DFT results

r2SCAN + SOC run on monoclinic Cu2CdSnSe2S2 (C2, No. 5) (remark: The undoped crystal's own electrons and holes change the coefficient by 10 μV/K or more up to 10¹⁹ per cm³ at 300 K, up to 10²⁰ at 600 K and up to 10²⁰ at 900 K, and the second set's often at heavier doping and lower temperature too. Those values, of which some even have their sign reversed, hang on the gap, and on giving electrons and holes the same relaxation time. r2SCAN usually makes a gap too narrow. HSE06 gives these bands a gap of 0.83 eV) finished: undoped Seebeck coefficient (third, 300 K) = -151 μV/K, undoped Seebeck coefficient (third, 600 K) = -75 μV/K, undoped Seebeck coefficient (third, 900 K) = -51 μV/K
HSE06 + SOC run on Cu2MgGeTe4 (I-42m) finished: undoped Seebeck coefficient (600 K) = -63 μV/K, undoped Seebeck coefficient (900 K) = 0 μV/K
r2SCAN + SOC run on tetragonal RbCuO (I4/mmm, No. 139) (remark: The undoped crystal's own electrons and holes change the coefficient by 10 μV/K or more up to 10¹⁸ per cm³ at 900 K, and the second set's often at heavier doping and lower temperature too. Those values hang on the gap, and on giving electrons and holes the same relaxation time. r2SCAN usually makes a gap too narrow; The holes are so heavy that they may hop rather than move in bands, which the calculation assumes) finished: undoped Seebeck coefficient (a, 900 K) = -902 μV/K, undoped Seebeck coefficient (c, 900 K) = -25 μV/K
HSE06 + SOC run on monoclinic Ga2Te2Se (Cc, No. 9) finished: undoped Seebeck coefficient (900 K) = -309 μV/K
r2SCAN + SOC run on delafossite CuGaO2 (remark: The undoped crystal's own electrons and holes change the coefficient by 10 μV/K or more up to 10¹⁸ per cm³ at 900 K, and the second set's often at heavier doping and lower temperature too. Those values hang on the gap, and on giving electrons and holes the same relaxation time. r2SCAN usually makes a gap too narrow. HSE06 gives these bands a gap of 2.43 eV) finished: undoped Seebeck coefficient (900 K) = -382 μV/K
HSE06 + SOC run on stephanite (Ag5SbS4) finished: undoped Seebeck coefficient (a, 900 K) = -320 μV/K, undoped Seebeck coefficient (b, 900 K) = -818 μV/K, undoped Seebeck coefficient (c, 900 K) = -657 μV/K
HSE06 + SOC run on BaAu2Te2 (I41/amd) finished: undoped Seebeck coefficient (a, 900 K) = -71 μV/K, undoped Seebeck coefficient (c, 900 K) = -767 μV/K
HSE06 + SOC run on Ag5AsSe4 (P1) finished: undoped Seebeck coefficient (best conducting, 900 K) = -202 μV/K, undoped Seebeck coefficient (second, 900 K) = -757 μV/K, undoped Seebeck coefficient (third, 900 K) = -481 μV/K
HSE06 + SOC run on orthorhombic NbNiAs (Pnma, No. 62) finished: undoped Seebeck coefficient (300 K) = 12 μV/K, undoped Seebeck coefficient (600 K) = 9 μV/K, undoped Seebeck coefficient (900 K) = 3 μV/K
r2SCAN + SOC run on monoclinic AuGeAs (C2, No. 5) (remark: The undoped crystal's own electrons and holes change the coefficient by 10 μV/K or more up to 10¹⁹ per cm³ at 600 K and up to 10²⁰ at 900 K, and the second set's often at heavier doping and lower temperature too. Those values hang on the gap, and on giving electrons and holes the same relaxation time. r2SCAN usually makes a gap too narrow. HSE06 gives these bands a gap of 0.46 eV) finished: undoped Seebeck coefficient (third, 300 K) = -417 μV/K, undoped Seebeck coefficient (third, 600 K) = -236 μV/K, undoped Seebeck coefficient (third, 900 K) = -140 μV/K
r2SCAN + SOC run on antiperovskite Sr3SbN (Pm-3m) (remark: The undoped crystal's own electrons and holes change the coefficient by 10 μV/K or more up to 10¹⁸ per cm³ at 600 K and up to 10¹⁹ at 900 K, and the second set's often at heavier doping and lower temperature too. Those values, of which some even have their sign reversed, hang on the gap, and on giving electrons and holes the same relaxation time. r2SCAN usually makes a gap too narrow. HSE06 gives these bands a gap of 0.86 eV) finished: undoped Seebeck coefficient (300 K) = -138 μV/K, undoped Seebeck coefficient (600 K) = -108 μV/K, undoped Seebeck coefficient (900 K) = -92 μV/K
HSE06 + SOC run on CaSn5Te6 (C2/m) finished: undoped Seebeck coefficient (best conducting, 300 K) = 212 μV/K, undoped Seebeck coefficient (best conducting, 600 K) = 95 μV/K, undoped Seebeck coefficient (best conducting, 900 K) = 29 μV/K, undoped Seebeck coefficient (second, 300 K) = 66 μV/K, undoped Seebeck coefficient (second, 600 K) = 103 μV/K, undoped Seebeck coefficient (second, 900 K) = 0 μV/K
r2SCAN + SOC run on monoclinic Cu2HgSnSe2S2 (C2, No. 5) (remark: The undoped crystal's own electrons and holes change the coefficient by 10 μV/K or more up to 10¹⁹ per cm³ at 300 K, up to 10²⁰ at 600 K and up to 10²⁰ at 900 K, and the second set's often at heavier doping and lower temperature too. Those values, of which some even have their sign reversed, hang on the gap, and on giving electrons and holes the same relaxation time. r2SCAN can close a real gap. HSE06 gives these bands a gap of 0.49 eV) finished: undoped Seebeck coefficient (300 K) = -49 μV/K, undoped Seebeck coefficient (600 K) = -40 μV/K, undoped Seebeck coefficient (900 K) = -47 μV/K
HSE06 + SOC run on monoclinic Sc2GeTe4 (C2/m, No. 12) finished: undoped Seebeck coefficient (300 K) = -294 μV/K, undoped Seebeck coefficient (600 K) = -167 μV/K, undoped Seebeck coefficient (900 K) = -114 μV/K
HSE06 + SOC run on anti-NiAs-type NbN finished: undoped Seebeck coefficient (a, 300 K) = 4 μV/K, undoped Seebeck coefficient (a, 600 K) = 8 μV/K, undoped Seebeck coefficient (a, 900 K) = 11 μV/K, undoped Seebeck coefficient (c, 300 K) = 11 μV/K, undoped Seebeck coefficient (c, 600 K) = 22 μV/K, undoped Seebeck coefficient (c, 900 K) = 33 μV/K
r2SCAN + SOC run on tetragonal KAg2SbS4 (I-42m, No. 121) (remark: The undoped crystal's own electrons and holes change the coefficient by 10 μV/K or more up to 10¹⁹ per cm³ at 900 K, and the second set's often at heavier doping and lower temperature too. Those values hang on the gap, and on giving electrons and holes the same relaxation time. r2SCAN usually makes a gap too narrow. HSE06 gives these bands a gap of 1.28 eV) finished: undoped Seebeck coefficient (a, 300 K) = -322 μV/K, undoped Seebeck coefficient (a, 600 K) = -166 μV/K, undoped Seebeck coefficient (a, 900 K) = -110 μV/K, undoped Seebeck coefficient (c, 300 K) = -570 μV/K, undoped Seebeck coefficient (c, 600 K) = -317 μV/K, undoped Seebeck coefficient (c, 900 K) = -222 μV/K